[PBE] TiN: cell volume V = 76.66 Å³, number of atoms in the cell = 8, volume per atom = 9.582 Å³
[r2SCAN] Y₄GeSe₃ [I4/mmm]: volume of the conventional unit cell = 390.1 Å³, number of formula units Z = 2